DFT results

| formula | symmetry | method | mean interband ε2 from 800 to 2500 nm |
|---|---|---|---|
| tetragonal Zr$_2$PdGe$_2$ | #127 | DFT-r2SCAN | 32 |
| tetragonal Hf$_2$ZrTiN | #123 | DFT-r2SCAN | 33 |
| Cr3MnAl2 | P4mm | DFT-r2SCAN | 25 |
| orthorhombic Eu$_3$Rh$_8$B$_6$ | #69 | DFT-r2SCAN | 30 |
| monoclinic Mg$_2$Au$_4$Zn | #12 | DFT-r2SCAN | 41 |
| trigonal Ca$_3$Cu$_4$Sb$_4$ | #164 | DFT-r2SCAN | 8.9 |
| PdPt2B | Imma | DFT-r2SCAN | 36 |
| Pd4CuAg3 | I4/mmm | DFT-r2SCAN | 15 |
| CaRh2B2 | Fddd | DFT-r2SCAN | 25 |
| hexagonal Y$_3$Ti$_3$Rh$_9$Si$_2$ | #189 | DFT-r2SCAN | 37 |
| rhombohedral Sc$_2$SbS | #166 | DFT-r2SCAN | 14 |
| orthorhombic BaSrSn$_3$ | #63 | DFT-r2SCAN | 19 |